Simulation summary

Within DFT-r2SCAN, Cs₂Cu₃PdF₁₂ (R-3m, No. 166) is found to have a m*_DOS (electrons) of 2.9 m_e, a CB effective density of states at 300 K of 1.2e+20 cm⁻³, an energy of the next same-spin conduction band above the lowest conduction band of 0.06 eV, an energy of the opposite-spin conduction band minimum above the CBM of 0.20 eV, an effective mass (holes) of 4.1 m_e and a density-of-states mass m_d* for holes of 5.2 m_e. Within r²SCAN+rVV10, KTl₂ScCl₆ (R-3, No. 148) is found to have a m*_DOS (electrons) of 7.5 m_e, a CB effective density of states at 300 K of 5.1e+20 cm⁻³, an energy of the next conduction band above the lowest one of 0.00 eV, an effective mass (holes) of 3.6 m_e, a density-of-states mass m_d* for holes of 5.5 m_e and a valence band effective density of states N_v at 300 K of 3.2e+20 cm⁻³. Within DFT-r2SCAN, CaZnGeO4 (Cmcm) is found to have a m*_DOS (electrons) of 0.36 m_e, a CB effective density of states at 300 K of 5.3e+18 cm⁻³, an energy of the next conduction band above the lowest one of 3.07 eV, an effective mass (holes) of 2.9 m_e, a density-of-states mass m_d* for holes of 6.8 m_e and a valence band effective density of states N_v at 300 K of 4.4e+20 cm⁻³. Within DFT-r2SCAN, Th(AsO₄)F (C2/m, No. 12) is found to have a m*_DOS (electrons) of 1.3 m_e, a CB effective density of states at 300 K of 3.5e+19 cm⁻³, an energy of the next conduction band above the lowest one of 0.64 eV, an effective mass (holes) of 3.6 m_e, a density-of-states mass m_d* for holes of 4.3 m_e and a valence band effective density of states N_v at 300 K of 2.2e+20 cm⁻³. Within r²SCAN+U, MnAs2O4 (P42/mbc) is found to have a m*_DOS (electrons) of 1.1 m_e, a CB effective density of states at 300 K of 2.8e+19 cm⁻³, an energy of the next same-spin conduction band above the lowest conduction band of 0.21 eV, an effective mass (holes) of 5.9 m_e, a density-of-states mass m_d* for holes of 15 m_e and a valence band effective density of states N_v at 300 K of 1.5e+21 cm⁻³. Within DFT-r2SCAN, Ca5NbN5 (Pbcm) is found to have a m*_DOS (electrons) of 0.45 m_e, a CB effective density of states at 300 K of 7.5e+18 cm⁻³, an energy of the next conduction band above the lowest one of 0.44 eV, an effective mass (holes) of 4.9 m_e, a density-of-states mass m_d* for holes of 5.3 m_e and a valence band effective density of states N_v at 300 K of 3.1e+20 cm⁻³. EuNpO₃ (Pnma, No. 62) was studied in DFT-r2SCAN, where its m*_DOS (electrons) equals 1.1 m_e, its CB effective density of states at 300 K equals 2.7e+19 cm⁻³, its energy of the next same-spin conduction band above the lowest conduction band equals 0.05 eV, its energy of the opposite-spin conduction band minimum above the CBM equals 0.77 eV, its density-of-states mass m_d* for holes equals 32 m_e and its valence band effective density of states N_v at 300 K equals 4.6e+21 cm⁻³. Within DFT-r2SCAN, Li₃NpS₄ (P2/c, No. 13) is found to have a m*_DOS (electrons) of 9.0 m_e, a CB effective density of states at 300 K of 6.8e+20 cm⁻³, an energy of the next same-spin conduction band above the lowest conduction band of 0.00 eV, an effective mass (holes) of 3.2 m_e, a density-of-states mass m_d* for holes of 4.2 m_e and a valence band effective density of states N_v at 300 K of 2.1e+20 cm⁻³.